Calculated properties

Formula	Symmetry	Method	Result
KCu2Mg2V3O12	C2/c	r²SCAN	largest atomic moment 0.68 μB; magnetisation 0.00 T; lead of parallel spins over the best other order -13 meV per magnetic atom
OsPdPt7Pb	I4/mmm	r²SCAN	density 19.62 g/cm³; cohesive energy 5.52 eV/atom; states at Fermi level 0.795 per eV per atom